Calculated properties

DFT (r2SCAN) run on Sr3CoGe5O14 (P321) (remark: another spin order may be lower) finished: total spin moment per formula unit = 3.0 μB
DFT-PBE run on YCoC (yttrium cobalt carbide) (P4_2/mmc) finished: total spin moment per formula unit = 0.00 μB
HSE06+D3 run on NiAs-type magnesium monosulfide finished: total spin moment per formula unit = 0.00 μB
DFT (r2SCAN) run on HgV2O6 (C2/m) finished: total spin moment per formula unit = 0.00 μB
DFT (r2SCAN) run on KPtSb (potassium platinum antimonide) (P6_3/mmc) finished: total spin moment per formula unit = 0.00 μB
hybrid DFT (HSE06) run on Sr3Ta2O8 (strontium tantalum oxide) (I4_1/a) finished: total spin moment per formula unit = 0.00 μB
DFT (r2SCAN) run on LiCo2GaSe4 (lithium cobalt gallium selenide) (I-42m) finished: total spin moment per formula unit = 0.00 μB
DFT-PBEsol run on MnIn intermetallic (Pm-3m) (remark: not the ground state) finished: total spin moment per formula unit = 3.20 μB